DFT results

[r²SCAN+SOC] MgTi₄SiC₂ (P-6m2): formation energy per atom = -0.73 eV atom⁻¹
[r²SCAN+rVV10] GaAu₂Br₆ (C2/c): mean net atomic charge of Au from Bader analysis = 0.37 e, mean net atomic charge of Ga from Bader analysis = 1.39 e, mean net atomic charge of Br from Bader analysis = -0.35 e
[r2SCAN] Ir₃Rh₇ (C2/m): formation energy per atom = -0.01 eV atom⁻¹
[rVV10] Sn₂TiS₂Se₄ (P-3m1), I_{Se} center (next to 3 Ti), 1/16 substitution (remark: doubtful): substitutional energy = -0.48 eV
[r2SCAN] BiZr₅ (R32): ωp,mid/ωp,max (principal values) = 1, fraction of incident solar radiation absorbed by a flat surface = 40 %, luminous transmittance in daylight (10 nm film) = 17 %, −ε1/ε2 at 633 nm = 0.00, 633 nm reflectivity = 58 %, polarization contrast in reflectance at 633 nm = 4 points
[r²SCAN+rVV10 with HSE06 band edges] K3BAs2 (C2/c), B on As's site, in the growth that favours it most: E_form at the VBM (q = 0) = 3.04 eV, E_form at the VBM (q = -1) = 4.29 eV, E_form at the VBM (q = -2) = 6.79 eV
[r2SCAN] La8CoRhAu2 (P2/m): zz component of the Co electric-field-gradient tensor in its principal axis system = 14.3 ×10²¹ V/m², EFG asymmetry (Co) = 0.04, modulus of the cobalt nuclear quadrupole coupling e²Qq/h = 145 MHz, highest ν_NQR(Co) = 31.1 MHz, zz component of the Rh electric-field-gradient tensor in its principal axis system = 21.0 ×10²¹ V/m², EFG asymmetry (Rh) = 0.54
[r2SCAN] Zn₂Mg₂Se₃Te (Cm): mean bond length between the Zn site and its 6 nearest neighbours = 2.840 Å
[r²SCAN+rVV10] Ba2Ag (Pnma): calculated band gap = 0.00 eV
[r²SCAN+rVV10] Fm-3m Pt(111) on P-421m AgYTe2(100), fit 3 (remark: this method failed a lab check: work of separation): work of separation = 2.14 J/m²
[r2SCAN] MgCu₂SiTe₄ (I-42m), (102) slab: surface energy per unit area = 0.40 J/m²
[r2SCAN] Zn₂PtPdLa (Imm2): λ at the reflectance dip = 470 nm, reflectance at the dip = 44 %
[r2SCAN] Zr2NiAl3 (R-3m): ħω_p (intraband, unscreened) = 2.02 eV, lowest of the three principal unscreened plasma energies = 1.75 eV, lowest plasmon excitation energy = 17.00 eV, −ε1/ε2 at 633 nm = 0.01, solar-weighted absorptance of an optically thick sample = 44 %, visible light transmittance of a 10 nm film = 28 %
[r2SCAN] Al₃RhNi₂Hf₃ (P-62m): first-neighbor distance r(Rh–Al) = 2.51 Å, first-neighbor distance r(Ni–Al) = 2.57 Å, first-neighbor distance r(Hf–Ni) = 2.72 Å
[r²SCAN+rVV10] AgNa₂Sb (Cmcm), 300 K: median mean free path of heat carriers = 20 nm, median group velocity of heat-carrying phonons = 1.8 km/s, median lifetime of the phonons responsible for heat conduction = 10 ps
[r2SCAN] Sb₂SnTeSe₄ (P1) (remark: doubtful): harmonic average of the effective mass of holes over crystal directions = 0.719 m_0